Calculated properties

r2SCAN+rVV10 run on BiSr₄AsO (space group No. 107), for T = 300 K finished: force from third-order IFCs as % of that from second-order IFCs at classical thermal displacements = 17, 4ph percentage of the scattering rate of heat-carrying modes = 10, percentage of lattice thermal conductivity from wave-like tunnelling = 6
r2SCAN run on CaTe2O5 (space group Pbcn), at 300 K finished: force from third-order IFCs as % of that from second-order IFCs at classical thermal displacements = 17, 4ph percentage of the scattering rate of heat-carrying modes = 20, percentage of lattice thermal conductivity from wave-like tunnelling = 25
r2SCAN run on WPtSrO₆ (space group No. 149), for T = 300 K finished: force from third-order IFCs as % of that from second-order IFCs at classical thermal displacements = 16, 4ph percentage of the scattering rate of heat-carrying modes = 4, percentage of lattice thermal conductivity from wave-like tunnelling = 4
r2SCAN run on Ba₃RhC₃N₃ (space group No. 176), for T = 300 K finished: force from third-order IFCs as % of that from second-order IFCs at classical thermal displacements = 19
r2SCAN run on MgScRhO4 (space group Imma), at 300 K finished: force from third-order IFCs as % of that from second-order IFCs at classical thermal displacements = 16, 4ph percentage of the scattering rate of heat-carrying modes = 4, percentage of lattice thermal conductivity from wave-like tunnelling = 1
r2SCAN run on BeCd₂O₃ (space group No. 36), for T = 300 K finished: force from third-order IFCs as % of that from second-order IFCs at classical thermal displacements = 19, 4ph percentage of the scattering rate of heat-carrying modes = 13, percentage of lattice thermal conductivity from wave-like tunnelling = 5
r2SCAN run on PtCuF₆ (space group No. 2), for T = 600 K finished: force from third-order IFCs as % of that from second-order IFCs at classical thermal displacements = 25, 4ph percentage of the scattering rate of heat-carrying modes = 17, percentage of lattice thermal conductivity from wave-like tunnelling = 32
r2SCAN+rVV10 run on Tb₂Cs₃Br₉ (space group No. 167), for T = 300 K finished: force from third-order IFCs as % of that from second-order IFCs at classical thermal displacements = 24, 4ph percentage of the scattering rate of heat-carrying modes = 21, percentage of lattice thermal conductivity from wave-like tunnelling = 40